Computed values

Crystal & Space group & System & Functional & Remark & Result \\
\hline
AlBC & P-6m2, #187 & - & DFT (r2SCAN) & - & electrons per atom (filled shells, Al 3p) 1.8; electrons per atom (filled shells, B 2p) 2.2; electrons per atom (filled shells, C 2p) 3.5; band centre from the Fermi level (filled shells, C 2p) -4.48 eV \\
BiSn4 & R-3m, #166 & - & r²SCAN+rVV10 & - & reflectance (450 nm) 83 %; reflectance (550 nm) 83 %; reflectance (633 nm) 81 %; reflectance (650 nm) 81 % \\
CsIBr2 & Pnma, #62 & - & r²SCAN+rVV10 & - & net magnetic moment 0.00 μB/atom \\
YLiSe2 & P-3m1, #164 & - & TASK & - & mean electron effective mass 0.61 m_e \\
Cu2SiSe3 & Cc, #9 & P substituting for Si, in the growth that favours it most & r²SCAN with HSE06 band edges & - & formation energy with Fermi level at valence band top (charge +1) 1.20 eV; formation energy with Fermi level at valence band top (charge 0) 1.64 eV; formation energy with Fermi level at valence band top (charge -1) 2.48 eV \\
SrKSb & F-43m, #216 & - & DFT (r2SCAN) & - & lowest optical phonon at the zone centre (negative if imaginary) 106.2 cm⁻¹; mean lattice thermal conductivity at 300 K 3.345 W/(m K); mean lattice thermal conductivity at 300 K with a single isotope of each element 3.363 W/(m K) \\
Sn2Pd8Mg & Immm, #71 & double counting: following, bands: pbesol, kelvin: 600 & PBEsol+DMFT at 600 K, paramagnetic & - & paramagnet's gap by DMFT 0.0 eV; mass enhancement by DMFT 1.01; electronic heat capacity coefficient γ by DMFT, per formula unit 6.9 mJ/(mol K²); paramagnet's largest lasting local moment along one axis by DMFT 0.01 μB; largest instantaneous local moment along one axis by DMFT 0.57 μB \\
Cu (100) on a MoSi2 (001) substrate & - & - & r²SCAN+rVV10 & - & work of separation 3.43 J/m²; shortest distance across 2.26 Å; contact potential 0.0689 eV \\
amorphous Al2O3 & - & Al vacancy & hybrid DFT (HSE06) & this method failed its lab check; a learned potential made the glass & standard deviation over sites of the transition level above valence band (-1/-2) 0.36 eV; standard deviation over sites of the transition level above valence band (-2/-3) 0.50 eV; standard deviation over sites of the transition level above valence band (-1/-3) 0.40 eV \\
I-WCu2S4 & - & - & r²SCAN+rVV10 & - & percent change of axes for 1 percent of volume (a) 0.11; percent change of axes for 1 percent of volume (c) 0.79 \\
CuMnCaAs2 & I-4m2, #119 & - & DFT (r2SCAN) & - & reflectance (450 nm) 38 %; reflectance (550 nm) 35 %; reflectance (633 nm) 32 %; reflectance (650 nm) 32 % \\
KLiCdTe2 & I-4m2 & - & r²SCAN+rVV10 & - & volume 30.6 Å³/atom \\